With r2SCAN+rVV10, we obtain for LiInSnTe4 (space group I-4) a calculated density of 5.20 g/cm^3 and a cohesive energy E_c of 3.03 eV per atom. With r²SCAN, we obtain for Cs2KGaF6 (space group Fm-3m) an ε_s of 7. Calculations on ScMgCu (space group P-62m, no. 189) (no spin) with r²SCAN yield a calculated band gap of 0.0 eV. Calculations on CaNb2O4 (space group Pbcm, no. 57) with r²SCAN yield a Debye velocity v_D of 3.95 km/s, a highest acoustic velocity v_max over all propagation directions of 8.32 km/s, a minimum acoustic velocity v_min over all propagation directions of 2.00 km/s, a longitudinal acoustic impedance of the polycrystalline aggregate of 37.6 MRayl and a Cahill–Watson–Pohl κ_L,min at T = 300 K of 1.20 W/mK. With GGA-PBE, we obtain for TlMnF4 (space group C2/c) a largest atomic magnetic moment of 3.18 μB, a μ_0M_s of 0.47 T and an energy change from FM to the most stable non-FM ordering of 0.0 meV per magnetic atom. Experimentally, TlMnF4 (phase not stated) has an ordered moment of 3.13 μB (for Mn, 1.34 K, neutron powder diffraction). Calculations on Ga3P2N (space group Cc, no. 9) with GGA-PBEsol yield a unit-cell edge length a of 6.258 Å, a b lattice parameter of 10.89 Å, a lattice parameter c of 6.210 Å, a calculated density of 4.729 g/cm^3, an average nearest-neighbour interatomic distance of 2.095 Å and a β angle of the conventional unit cell of 108.8 deg. With r2SCAN+rVV10, we obtain for CaC6 (space group R-3m) a formation energy of -0.1 eV per atom. Calculations on NbS3-I (space group P-1, no. 2) with r2SCAN+rVV10 yield an effective mass of electrons of 0.64 m0. With GGA-PBE, we obtain for the (010) surface of ThGa (space group Cmcm) a work function Φ of 2.8 eV. Calculations on Bi2GaReO8 (space group Pm) with r²SCAN (remark: without LO-TO splitting) yield a highest optical phonon frequency at Γ of 966 1/cm. With r2SCAN+rVV10, we obtain for CsNa2Cu3As2 (space group R-3m) a calculated Kane energy E_P of the lowest direct interband transition of 3.06 eV. Calculations on TcAlGe (space group C2/m, no. 12) with r2SCAN, averaged at 300 K yield a ⟨m_h*⟩ of 0.58 m0.